Computed values

Q: What does r²SCAN+rVV10 give for lanthanum nickel chloride (La6NiCl11) [C2/m, monoclinic]?
A: The ΔE_f is -2.40 eV/atom.